{"formula": "NaTbP₂S₆", "sg": "P-1, triclinic", "xc": "HSE", "remark": "4f levels left out", "calculated Eg (direct) [eV]": 3.61}
{"formula": "C20H10N4O2", "sg": "P-1", "xc": "HSE", "calculated Eg (direct) [eV]": 1.83, "calculated Eg^SOC [eV]": 1.83}